compound  symmetry  theory  remark  net magnetic moment μ [μB/atom]
RbSr2F6  Fmmm  DFT (r2SCAN)  -  0.11
Cs3WS4  Pnma  r2SCAN+rVV10  -  0.00
indium gallium protactinium chloride (InGaPaCl$_6$)  P$\bar{3}$1c  r2SCAN+rVV10  -  0.11
HfFeCu$_2$ intermetallic  R3m  DFT (r2SCAN)  the magnetic order is undecided  0.43